DFT results

Q: What does r²SCAN give for Ba3Zn2Sn2 in C2/m?
A: The ωp is 1.95 eV, the rms electron group velocity at EF is 3.19 ×10⁵ m/s, the ρ·λ is 44.7 ×10⁻¹⁶ Ω m², the min. plasma freq. is 1.58 eV, the largest principal value of ωp is 2.26 eV and the figure of merit ρλ along the optimal transport axis is 38.2 ×10⁻¹⁶ Ω m².

Q: What does r²SCAN give for K2AmP4O12 in I-4?
A: The E_hull is 42 meV per atom, the cohesive energy of the solid is 5.25 eV per atom, the crystal density is 3.75 g/cm³ and the E_form (SOC) is -2.518 eV per atom.

Task: estimate the HSE06 + spin-orbit coupling result for n-type carriers in kiddcreekite (Cu₆SnWS₈).
Answer: Seebeck coefficient at 300 K and a carrier concentration of 1e+18 cm⁻³ -316 μV K⁻¹, Seebeck coefficient at 300 K and a carrier concentration of 1e+19 cm⁻³ -140 μV K⁻¹, Seebeck coefficient at 300 K and a carrier concentration of 1e+20 cm⁻³ -51 μV K⁻¹ and Seebeck coefficient at 300 K and a carrier concentration of 1e+21 cm⁻³ -61 μV K⁻¹

Q: What does r²SCAN give for NaGaGe₂O₆ pyroxene?
A: The one-dimensional rms displacement of Na atoms at 298 K is 0.114 Å, the one-dimensional rms displacement of Ga atoms at 298 K is 0.069 Å, the one-dimensional rms displacement of Ge atoms at 298 K is 0.067 Å and the one-dimensional rms displacement of O atoms at 298 K is 0.089 Å.

Task: estimate the r2SCAN+D3(BJ) result for MgSnO₃ in P2₁/m, #11 (remark: without LO-TO splitting).
Answer: top zone-centre optical mode 768 cm-1

Q: What does r²SCAN give for La2MnCo2 in Immm?
A: The ρ × λ (worst axis) is 33.3 ×10⁻¹⁶ Ω m².

Task: estimate the r2SCAN+U shifted to the HSE06 gap result for Ag₃CoCl₂F₆ in P1̄, #2.
Answer: Δn (long-wavelength limit) 0.938, birefringence Δn at 589 nm 1.520, lowest photon energy with direct absorption coefficient α_dir ≥ 1 μm⁻¹ 1.24 eV, theoretical excess of the optical onset over the energy gap 0.04 eV, lowest photon energy with direct absorption coefficient α_dir ≥ 10 μm⁻¹ 1.38 eV and ideal PCE at 0.5 μm absorber thickness (direct transitions only) 31.6 %

Task: estimate the r²SCAN result for PrOF in R3̄m, #166.
Answer: average electron effective mass 1.20 m_e

Q: What does r2SCAN+rVV10 give for monoclinic RbTaO₃?
A: The net magnetic moment μ is 0.00 μ_B/atom.

Task: estimate the r2SCAN with HSE06 band edges result for O_Se in YCuOSe in P4/nmm, #129 (growth conditions giving the lowest defect formation energy) (remark: further charges may be stable).
Answer: formation energy for EF in the middle of the band gap 2.19 eV

Task: estimate the r2SCAN+rVV10 result for C₁₅H₁₁NS in Cmc2₁, #36.
Answer: ΔEf 0.10 eV per atom

Task: estimate the PET-OMAD-S (machine-learned potential) result for Ta₃Pd₂ in I4/mmm, #139 ((100) plane strained biaxially by +1.5%).
Answer: ΔE vs. the undeformed cell 3.510 meV per atom and mean biaxial stress (tension positive) 2.312 GPa